Simulation summary

[r2SCAN meta-GGA] Y3MgAu3In2 in Amm2: nearest-neighbour bond length d(Mg–Au) = 2.71 Å, nearest-neighbour bond length d(Au–In) = 2.84 Å, nearest-neighbour bond length d(Y–Au) = 3.04 Å
[SOGGA] ordered Cd0.25Hg0.25Zn0.5Se in P-42m: lowest ω_opt(Γ) (< 0 if imaginary) = 28.68 cm⁻¹
[r2SCAN+rVV10] La3Bi7 in Cmmm: La-5d N(EF) per eV per La atom = 0.42, La-4f N(EF) per eV per La atom = 0.15, Bi-6s N(EF) per eV per Bi atom = 0.035, Bi-6p N(EF) per eV per Bi atom = 0.46
[r2SCAN meta-GGA] Sc5CoAu2 in Pbam: interband part of Im ε(ω) at a photon energy of 3 eV = 12, interband part of Im ε(ω) at a photon energy of 5 eV = 5.6
[MACE-MPA-0 (machine-learned potential)] tetragonal scheelite lutetium niobate: lowest ω_opt(Γ) (< 0 if imaginary) = 101.7 cm⁻¹
[r2SCAN meta-GGA] TaRuRhPt in Pmmm: Ta 5d orbital occupancy per atom = 3.8, Ta 5d-band center vs. EF (occupied states) = -3.43 eV, Ru 4d orbital occupancy per atom = 7.3, Ru 4d-band center vs. EF (occupied states) = -2.63 eV, Rh 4d orbital occupancy per atom = 8.2, Rh 4d-band center vs. EF (occupied states) = -3.15 eV
[HSE06 hybrid DFT] Cs2KMnF6 in Fm-3m (remark: in the listed cell's axes, as a mean over any domains of the calculated I4/mmm structure): elastic modulus C11 = 62.7 GPa, elastic modulus C12 = 19.5 GPa, elastic modulus C13 = 19.5 GPa, elastic modulus C33 = 62.7 GPa, elastic modulus C44 = 14.3 GPa, elastic modulus C66 = 14.3 GPa
[r2SCAN meta-GGA] Y3Rh5Ga2 in P4/mbm: elastic tensor component C11 = 197 GPa, elastic tensor component C12 = 93.9 GPa, elastic tensor component C13 = 106 GPa, elastic tensor component C33 = 207 GPa, elastic tensor component C44 = 58.7 GPa, elastic tensor component C66 = 69.4 GPa
[RPA+ on r2SCAN's orbitals] bixbyite indium oxide, aluminum diffusing interstitially, q = +3 (remark: this method missed its lab check): Em (3D) = 1.60 eV
[r2SCAN meta-GGA] EuMgPd in Pnma: fractional change in magnetic moment per fractional change in volume = 0.02, bulk modulus = 52.9 GPa
[r2SCAN meta-GGA] Cs3(HSeO4)(SeO4) in P21/m, (001) surface, terminated by O over Cs: calculated band gap energy at the crystal face = 4.43 eV
[r2SCAN meta-GGA] Ag3NSeO3 in R3c: electron–LO-phonon coupling constant αe = 1.33, polaron binding energy E_pol (electron) = 41 meV, polaron-renormalized electron effective mass = 0.59 m_0, Fröhlich α (holes) = 2.75, stabilisation energy of the hole polaron = 85 meV, hole-polaron mass m_pol = 3.5 m_0
[r2SCAN+rVV10] La8SbAs3Te4 in R-3m: unscreened free-carrier plasma energy ħω_p = 3.19 eV, smallest principal Drude plasma energy ħω_p = 2.89 eV, position of the lowest plasmon resonance = 1.35 eV, energy width of the transparent range above the plasmon = 0.30 eV, solar absorptance of an opaque sample = 63 %, visible transmittance T_vis at a film thickness of 10 nm = 57 %
[r2SCAN meta-GGA] ZrTa2C3 in Immm: elastic tensor component C11 = 579 GPa, elastic tensor component C12 = 125 GPa, elastic tensor component C13 = 205 GPa, elastic tensor component C22 = 650 GPa, elastic tensor component C23 = 125 GPa, elastic tensor component C33 = 578 GPa
[Ziman's formula (on r2SCAN's electron-phonon coupling, with PBEsol's spin-orbit correction)] LaPtCuSn2 in P21/m: d ln ρe-ph/dT at T = 300 K (r2SCAN, SOC-corrected where applicable) = 0.345 % per K
[r2SCAN meta-GGA] HoSF in P4/nmm: avg. on-site spring constant k of Ho = 160 N/m, avg. on-site spring constant k of S = 140 N/m, avg. on-site spring constant k of F = 94 N/m